Computed values

[PBEsol] TiTa3Co8 (P3m1, no. 156) (remark: another spin order may be lower): total spin moment = 2.15 μB per formula unit
[r2SCAN+U] CsFeO2 (P212121, no. 19): total spin moment = 0.00 μB per formula unit
[r2SCAN] RbPdF3 (Pm-3m, no. 221): total spin moment = 0.00 μB per formula unit
[r2SCAN] V2MnPd9 (P4/mmm, no. 123): total spin moment = 0.00 μB per formula unit